{"formula": "AlGaNiPd", "sg": "P4mm", "xc": "DFT-r2SCAN", "CIELAB lightness L*": 68, "CIELAB a*": 4, "b* value": -3, "C*": 5}
{"formula": "KLi₂P", "sg": "Fm3̄m", "xc": "PET-OMat-S+D3(BJ) (machine-learned potential)", "volume [A^3/atom]": 17.1}
{"formula": "Rb₂(NH₃)₂C₂", "sg": "C2/m", "xc": "DFT-r2SCAN", "vibrational Helmholtz free energy at 50 K [meV/atom]": 188, "vibrational Helmholtz free energy at 100 K [meV/atom]": 185, "vibrational Helmholtz free energy at 200 K [meV/atom]": 173, "vibrational Helmholtz free energy at 298 K [meV/atom]": 155, "vibrational Helmholtz free energy at 600 K [meV/atom]": 75, "vibrational Helmholtz free energy at 1000 K [meV/atom]": -73}
{"formula": "Ba₂Nb₂O₇", "sg": "Cmc2₁", "xc": "DFT-HSE06", "calculated direct band gap [eV]": 4.58, "calculated E_gap with SO coupling [eV]": 4.25}